OFR2 gives B11 TiAg a volume of the conventional unit cell of 67.00 Å³ and a number of formula units Z of 2.
PBEsol predicts that MgTaCo4Ga2 in P4/mmm has a volume of the conventional unit cell of 98.57 Å³ and a number of formula units Z of 1.
r2SCAN predicts that Li3Y2AsP2 in R-3m has a volume of the conventional unit cell (hexagonal axes) of 876.5 Å³, a number of atoms in the cell of 48 and a volume per atom of 18.26 Å³.
r²SCAN+rVV10 predicts that SrAuGa in Pnma has a volume of the conventional unit cell (12 atoms) of 277.6 Å³.
r²SCAN+rVV10 gives Pd2SeS in Cccm a volume of the conventional unit cell of 1774 Å³ and a number of formula units Z of 24.
BEEF-vdW gives BaSnRhGe2 in Fmm2 a volume of the conventional unit cell (20 atoms) of 478.2 Å³ and a volume per atom of 23.91 Å³.
SevenNet-l3i5 (machine-learned potential) predicts that YTeO in Cmce has a volume of the conventional unit cell (24 atoms) of 508.9 Å³.
r2SCAN predicts that Sc3Mg4Al in Im-3m has a volume of the conventional unit cell (Z = 2) of 355.2 Å³ and a volume per atom of 22.20 Å³.
PBE+U gives Ba3CoCrO6 in R-3c a volume of the conventional unit cell (hexagonal axes, Z = 6) of 969.5 Å³.
BEEF-vdW gives NbPt3 in Fmmm a volume of the conventional unit cell (Z = 4) of 257.9 Å³.
PBE predicts that Eu2AsBr in R-3m has a volume of the conventional unit cell (hexagonal axes, Z = 3) of 366.7 Å³.
r²SCAN+U predicts that ZnNiGeO4 in P4_122 has a volume of the conventional unit cell (28 atoms) of 285.9 Å³.
HSE06 predicts that TaTeS3 in Ama2 has a volume of the conventional unit cell of 541.2 Å³ and a number of formula units Z of 4.
PBE predicts that MoSi2-type Hf2Cu in I4/mmm has a volume of the conventional unit cell of 112.9 Å³, a number of formula units Z of 2 and a volume per atom of 18.81 Å³.
r²SCAN+U predicts that Mg2HfVO6 in P1 has a volume of the conventional unit cell (Z = 1) of 106.3 Å³.
TPSS predicts that Sr2PdSe3 in Immm has a volume of the conventional unit cell (Z = 2) of 328.5 Å³ and a volume per atom of 27.37 Å³.